First-principles data

| crystal | symmetry | method | unit cell volume [Å³] | number of formula units Z |
|---|---|---|---|---|
| Cd₃Mg₂Te₅ | Imm2 | PET-OMat-S+D3(BJ) (machine-learned potential) | 679.8 | 2 |